trigonal Br4Cl3SeTi3 [P3, no. 143]
functional: r²SCAN+U+rVV10
total spin moment: 3.00 μB per formula unit

triclinic Hf4O11Y2 [P-1, no. 2]
functional: DFT-PBE
total spin moment: 0.00 μB per formula unit

orthorhombic C2Fe2Y [Fddd, no. 70]
functional: DFT-PBE
total spin moment: 0.00 μB per formula unit

Ca3BC17 [Amm2]
functional: DFT (r2SCAN)
total spin moment: 0.00 μB per formula unit

FeGe6Se3Te4 [R3m]
functional: r²SCAN+rVV10
remark: another spin order may be lower
total spin moment: 3.85 μB per formula unit

hexagonal MoSe8V2W [P-6m2, no. 187]
functional: DFT-PBE
remark: another spin order may be lower
total spin moment: 1.79 μB per formula unit

Y2ZrZn3 [P-3m1]
functional: DFT (r2SCAN)
total spin moment: 0.00 μB per formula unit

orthorhombic B2CrRe3 [Cmmm, no. 65]
functional: DFT (r2SCAN)
total spin moment: 0.00 μB per formula unit

Pd5Al6 [P-3m1]
functional: DFT (r2SCAN)
total spin moment: 0.00 μB per formula unit

tetragonal CoRh4 [I4/m, no. 87]
functional: AM05
remark: doubtful: the run may have ended in a false, metastable or unconverged electronic or spin state
total spin moment: 0.00 μB per formula unit

Ba2NiF6 [I4/mmm]
functional: mBEEF
remark: other calculations of this phase find no net moment
total spin moment: 2.00 μB per formula unit

monoclinic Ag4CoSn [C2/m, no. 12]
functional: DFT (r2SCAN)
remark: another spin order may be lower
total spin moment: 2.00 μB per formula unit

tetragonal Ag3Co3Fe2 [P4mm, no. 99]
functional: LAK
remark: another spin order may be lower
total spin moment: 11.48 μB per formula unit

tetragonal Ba7Bi2O2Pd [I4/mmm, no. 139]
functional: r²SCAN+rVV10
total spin moment: 0.78 μB per formula unit

rhombohedral AgCo3NbNi [R3m, no. 160]
functional: OFR2
remark: another spin order may be lower
total spin moment: 3.12 μB per formula unit

hexagonal Sb3Sn3Ti10 [P-62m, no. 189]
functional: DFT-PBEsol
total spin moment: 0.00 μB per formula unit